{"compound": "AlSb", "space_group": "F-43m", "system": "+1.5% biaxial strain in the (110) plane", "method": "DFT-PBEsol", "density [g/cm³]": 4.150, "mean distance to the nearest neighbour [Å]": 2.675, "shortest distance from Al to its first shell of neighbours [Å]": 2.675, "longest distance from Al to its first shell of neighbours [Å]": 2.693, "strain normal to the (110) plane [%]": -0.926, "experimental value": "unstrained AlSb (F-43m): density = 4.26 g/cm³ (300 K)"}
{"compound": "Ac2RuPd", "space_group": "Fm-3m", "method": "DFT-r2SCAN", "density [g/cm³]": 10.56, "cohesive energy [eV/atom]": 4.67, "states at Fermi level [per eV per atom]": 0.526}
{"compound": "Lu7Y2Cu6", "space_group": "I4/mmm", "method": "DFT-r2SCAN", "density [g/cm³]": 9.18, "energy above competing phases [meV/atom]": 25, "cohesive energy [eV/atom]": 4.33, "states at Fermi level [per eV per atom]": 0.68}
{"compound": "RbHfOF3", "space_group": "P-3m1", "method": "DFT-HSE06", "volume [Å³ per atom]": 14.8}